Task: estimate the PET-MAD-S 1.6 (machine-learned potential) result for InGaN2 (space group P3m1, trigonal).
Answer: unit cell volume 53.77 Å³ and number of atoms in the cell 4

Q: What does r2SCAN meta-GGA give for Ca2Bi3 (space group C2/m, monoclinic)?
A: The unit-cell volume is 323.8 Å³ and the number of formula units Z is 2.

Task: estimate the PBEsol+D3 result for PbZn3TeSSe2 (space group Cm, monoclinic).
Answer: cell volume 389.3 Å³ and number of formula units Z 2

Task: estimate the r2SCAN meta-GGA result for GaAl2BP4 (space group P3m1, trigonal).
Answer: conventional cell volume 146.0 Å³, number of atoms in the cell 8 and volume per atom 18.25 Å³